compound	case	method	binding energy of the complex for (Al_{Si}–Li_{i})[0] formed from Al_{Si}[-] + Li_{i}[+] (positive means attraction) [eV]
Si	Al_{Si}–Li_{i} center	HSE06	0.55